Calculated properties

GGA-PBEsol gives CdNaRbTe2 (I-4m2) a cell volume per atom of 33.6 A^3/atom.

r2SCAN+DMFT at 600 K with a fixed double counting, paramagnetic predicts that B3Fe5 (I4/mcm) has a charge gap of the paramagnetic DMFT solution of 0.0 eV.

GGA-PBEsol gives AuKTe2 (P4/mbm) (using the KAuSe2 cell parameters) a lowest optical-branch frequency at the BZ center (negative for an imaginary mode) of 30.10 1/cm.

r²SCAN predicts that CsCl-type CuSc has a one-dimensional rms displacement of Sc atoms at 0 K of 0.048 angstrom and a one-dimensional rms displacement of Cu atoms at 0 K of 0.054 angstrom.

r2SCAN+rVV10 predicts that tetragonal AgAlSe2(103)/tetragonal AgInS2(103), fit 4 has an interface separation work (W_sep) of 1.51 J/m^2, a shortest interatomic distance across the interface of 2.26 angstrom and a dipole at the interface of 0.53 eV.

r2SCAN+rVV10 predicts that amorphous Hf73Lu16Al11 oxynitride with 50% N (remark: a learned potential made the glass) has a specific mass of 9.46 g/cm^3.

BEEF-vdW gives a (110) film of CaLa (about 10 Å thick ({100} on the underlying cubic axes), with Ba for the outermost Ca) a density of electronic states g(E) within roughly 0.2 eV on either side of the Fermi level of 1.732 states/eV per atom.

r²SCAN gives GeIn7O8Rh (F-43m) an elastic shear modulus of 51.7 GPa, a Young's modulus of 137 GPa, a Poisson ratio (ν) of 0.32, a volumetric mass density of 7.05 g/cm^3, a bulk modulus of elasticity of 129 GPa and a universal elastic anisotropy index of 0.64.

r2SCAN+rVV10 predicts that the (0001) surface of HgP2 (R3m) (ending in P over P and Hg, from the bulk band edges) has a surface electron affinity of 4.73 eV.

r²SCAN gives YScO3 (Imma) a ratio of bulk to shear moduli (K/G) of 2.18, a longitudinal sound velocity of 7.47 km/s, a S-wave velocity VS of 3.99 km/s, a mean sound velocity vm of 4.46 km/s, a Debye temperature TD of 571 K and a theoretical minimum κL of 1.6 W/m·K.

r²SCAN gives Cr6GaAl (Pm-3) a one-dimensional rms displacement of Cr atoms at 0 K of 0.044 angstrom, a one-dimensional rms displacement of Ga atoms at 0 K of 0.040 angstrom and a one-dimensional rms displacement of Al atoms at 0 K of 0.049 angstrom.

r2SCAN and r2SCAN+rVV10 gives potassium thioantimonate (I-43m) a largest electro-optic tensor element rij of 3.00 pm/V, a largest product of the cubed refractive index and the Pockels coefficient of 22.2 pm/V, a maximum n³r/ε with ε along the applied field of 3.03 pm/V and an index of refraction (n) of 1.949.